AlFe<sub>2</sub> (Fd-3m) by DFT (PBEsol) -> unit cell volume 285.3 Å³, number of formula units Z 8